First-principles data

[r2SCAN+rVV10] SrLiP in Pnma: cell volume V = 257.2 Å³, number of atoms in the cell = 12
[SCAN] MnAu4 in I4/m: volume of the conventional unit cell (10 atoms) = 165.5 Å³, volume per atom = 16.55 Å³
[vdW-DF-cx] Rh2P in Fm-3m: cell volume (Z = 4) = 168.1 Å³
[DFT (PBEsol)] GaSb4As5 in Cm: unit-cell volume = 586.8 Å³, number of atoms in the cell = 20
[HSE06 hybrid DFT] Be2YKF8 in I-4m2: volume of the conventional unit cell (Z = 2) = 309.1 Å³
[MACE-MPA-0 (machine-learned potential)] Zn3CdAs4O14 in P1: unit cell volume = 286.6 Å³, number of formula units Z = 1
[r2SCAN meta-GGA] CaTiRh in P4/nmm: unit-cell volume (6 atoms) = 133.6 Å³
[DFT-LDA] AgScF4 in P4/mmm: cell volume (Z = 1) = 71.49 Å³
[r2SCAN meta-GGA] GdRb3O3 in Cmce: unit cell volume (56 atoms) = 1291 Å³, volume per atom = 23.05 Å³
[PET-OMat-S (machine-learned potential)] PdAgSn2 in P-3m1: unit-cell volume = 90.27 Å³, number of formula units Z = 1
[DFT (PBEsol)] TaW2 in Fmmm: unit cell volume = 194.8 Å³, number of atoms in the cell = 12
[r2SCAN+rVV10] NbAlO4 in P-4m2: unit cell volume = 59.39 Å³, number of formula units Z = 1
[r2SCAN+D4] BiY3Se6 in P2_1/m: unit cell volume = 505.6 Å³, number of formula units Z = 2
[r2SCAN meta-GGA] Ga2InZn6 in P4/mmm: unit cell volume (9 atoms) = 151.1 Å³, volume per atom = 16.79 Å³
[r2SCAN meta-GGA] Ba6CuAg3 in P21/m: cell volume V (Z = 2) = 851.4 Å³
[r2SCAN+rVV10] ScZr in Fd-3m: cell volume V (32 atoms) = 753.3 Å³
[r2SCAN meta-GGA] ZnBeSeTe in P3m1: volume of the unit cell (Z = 1) = 90.69 Å³
[r2SCAN meta-GGA] YNi2In in Pmma: unit cell volume (Z = 2) = 141.0 Å³
[r2SCAN+rVV10] K2ReI6 in P4/mnc: conventional cell volume = 688.1 Å³, number of atoms in the cell = 18
[rVV10] Bi2STeBr2 in P3m1: unit cell volume = 198.2 Å³, number of formula units Z = 1, volume per atom = 33.03 Å³
[r2SCAN+rVV10] In3Hg3Sc2 in Pmmm: cell volume V (8 atoms) = 171.8 Å³
[r2SCAN meta-GGA] Cu7Cs2Se6 in C222: volume of the conventional unit cell = 673.8 Å³, number of formula units Z = 2
[MACE-MPA-0 (machine-learned potential)] RuTiScLaO6 in R3: conventional cell volume (hexagonal axes, Z = 3) = 375.2 Å³
[HSE12s] ordered Hf0.75Ti0.25N in I4/mmm: unit cell volume (16 atoms) = 176.6 Å³
[r2SCAN meta-GGA] InMg3 in R-3m: cell volume (hexagonal axes, 48 atoms) = 1065 Å³
[DFT-LDA] Hf7MgC4N4 in R3m: volume of the unit cell (hexagonal axes) = 553.0 Å³, number of atoms in the cell = 48
[DFT-LDA] AlAgO2 in R-3m: cell volume V (hexagonal axes, 12 atoms) = 120.8 Å³
[HSEsol] Ca2PdN2 in Immm: volume of the unit cell = 146.5 Å³, number of formula units Z = 2, volume per atom = 14.65 Å³
[r2SCAN meta-GGA] Zn5Pd6Sb in Cmmm: cell volume (Z = 2) = 353.8 Å³, volume per atom = 14.74 Å³
[r2SCAN meta-GGA] BaPH in R3m: cell volume (hexagonal axes) = 224.0 Å³, number of atoms in the cell = 9, volume per atom = 24.89 Å³
[DFT (PBEsol)] ordered CuSe0.5S0.5 in P2_1: conventional cell volume = 139.5 Å³, number of atoms in the cell = 8, volume per atom = 17.44 Å³
[SevenNet-l3i5 (machine-learned potential)] hexagonal close-packed Ru: cell volume V (2 atoms) = 27.89 Å³